cesium potassium copper arsenide (CsK3Cu2As2) in Pm | r²SCAN+rVV10 | average electron effective mass: 0.38 mₑ